First-principles data

cubic trivanadium silicide by DFT (LDA) -> conventional cell volume (Z = 2) 98.14 Å³
orthorhombic Cu$_2$In (Cmcm) by MACE-MPA-0 (machine-learned potential) -> conventional cell volume 185.4 Å³, number of formula units Z 4
hexagonal CsVBr$_3$ (P6$_3$/mmc) by r²SCAN+U -> conventional cell volume 325.0 Å³, number of atoms in the cell 10
cubic GdScMg$_6$ (Fm-3m) by DFT (r2SCAN) -> conventional cell volume 776.3 Å³, number of atoms in the cell 32